| compound | symmetry | theory | remark | result |
|---|---|---|---|---|
| CsIn4As2 | I4/mmm | r2SCAN | - | cell volume V (14 atoms) 474.6 Å³; volume per atom 33.90 Å³ |
| Mn6Pt9Cu2Ga2 | P4mm | r2SCAN | - | unit-cell volume (19 atoms) 282.0 Å³ |
| Mn₃Ni₂ | P4/mmm | PET-OMat-S (machine-learned potential) | doubtful: it relaxed to a cell whose proportions differ from the given one's by over 8% | volume of the conventional unit cell 122.3 Å³; number of atoms in the cell 10; volume per atom 12.23 Å³ |
| In₄GaSb₅ | Cm | PBE | - | volume of the unit cell 703.2 Å³; number of formula units Z 2 |
| CuAu(CN)₂ | Immm | r2SCAN | - | unit cell volume (12 atoms) 191.5 Å³ |
| KLiTlF₅ | C2/c | r2SCAN | - | cell volume V (Z = 4) 524.5 Å³ |
| Ga₂C | P1̄ | r2SCAN | - | unit cell volume (Z = 16) 809.8 Å³ |
| Fe₂CoNi | Pmmm | PBEsol | - | cell volume V (4 atoms) 43.53 Å³; volume per atom 10.88 Å³ |
| spinel CuRh₂S₄ | - | PBE | - | conventional cell volume 961.4 Å³; number of formula units Z 8 |
| CuBS2 | Pna21 | r2SCAN | - | unit-cell volume (Z = 4) 225.8 Å³ |
| RuRhIrZnGa₂Ge₂ | Pnn2 | r2SCAN | - | cell volume (32 atoms) 478.1 Å³; volume per atom 14.94 Å³ |
| ZrCl2 | P63/mmc | r²SCAN+rVV10 | - | unit cell volume 128.6 Å³; number of atoms in the cell 6; volume per atom 21.43 Å³ |